Formula; Space group; Case; Functional; Result
Ta2CoB2; Immm; on the lattice of Mo2CoB2; r2SCAN meta-GGA; electronic DOS in a window of about ±0.2 eV centered on the Fermi energy 0.485 states/eV per atom
Mn₂FeGa intermetallic; #123; -; AM05; "electronic DOS in a window of about ±0.2 eV centered on the Fermi energy 0.863 states/eV per atom; mean Fermi speed 2.417 10⁵ m/s; spin polarisation near the Fermi level -1.18 %; maximum local spin moment 1.895 μB"
lanthanum ruthenium cobalt arsenide (LaRuCoAs₂); #119; on the lattice of SrRuCoAs2; DFT-LDA; electronic DOS in a window of about ±0.2 eV centered on the Fermi energy 0.533 states/eV per atom
Hf5MoRu4; P4/mmm; -; vdW-DF-cx; electronic DOS in a window of about ±0.2 eV centered on the Fermi energy 0.464 states/eV per atom
Ag₆Al intermetallic; #148; -; DFT (PBEsol); electronic DOS in a window of about ±0.2 eV centered on the Fermi energy 0.307 states/eV per atom
Fe₂PtAu intermetallic; #123; (110) surface, 7.6 Å film; r2SCAN meta-GGA; "electronic DOS in a window of about ±0.2 eV centered on the Fermi energy 0.628 states/eV per atom; spin polarisation near the Fermi level -58.41 %; maximum local spin moment 3.218 μB"
zirconium gold germanide (ZrAuGe₂); #129; -; LDA (VWN); electronic DOS in a window of about ±0.2 eV centered on the Fermi energy 0.424 states/eV per atom
rock-salt TiC; -; +1% uniaxial strain along [110], other dimensions held; optB88-vdW; electronic DOS in a window of about ±0.2 eV centered on the Fermi energy 0.149 states/eV per atom
MoCo₃ intermetallic; #221; -; LAK; "electronic DOS in a window of about ±0.2 eV centered on the Fermi energy 0.917 states/eV per atom; mean Fermi speed 3.080 10⁵ m/s; spin polarisation near the Fermi level 0.27 %; maximum local spin moment 2.149 μB"
Sc3Sb2Te; P-3m1; on the lattice of Y3Sb2Te; HSE06 hybrid DFT; "electronic DOS in a window of about ±0.2 eV centered on the Fermi energy 0.365 states/eV per atom; VRH shear modulus G 26.69 GPa; isotropic Young's modulus in the Voigt–Reuss–Hill (VRH) scheme 63.56 GPa; C11 71.82 GPa; C12 17.20 GPa; C13 15.26 GPa"
B11 TiAu; -; -; DFT-LDA; "electronic DOS in a window of about ±0.2 eV centered on the Fermi energy 0.512 states/eV per atom; mean Fermi speed 4.319 10⁵ m/s"
Fe₂CoPtNi₂ intermetallic; #99; -1.6% biaxial strain in the (110) plane; r2SCAN+rVV10; "electronic DOS in a window of about ±0.2 eV centered on the Fermi energy 0.826 states/eV per atom; spin polarisation near the Fermi level -65.07 %; maximum local spin moment 3.045 μB; strain energy per atom 3.420 meV/atom; mean in-plane stress (negative in compression) -2.664 GPa"